Calculated properties

Nb2IrZn (Pmmm) | DFT-r2SCAN | G 86.9 GPa | Young's modulus 229 GPa | Poisson's ratio 0.32 | crystal density 11.7 g/cm^3 | modulus of hydrostatic compression 208 GPa | elastic anisotropy (universal index) 2.0
BaGa3Sn intermetallic (I4mm, No. 107) | DFT-r2SCAN | crystal density 6.19 g/cm^3 | signed distance to the hull of all other phases (positive above) 18 meV/atom | crystal binding energy relative to isolated atoms 3.23 eV atom⁻¹ | total density of states (TDOS) at EF 0.23 per eV per atom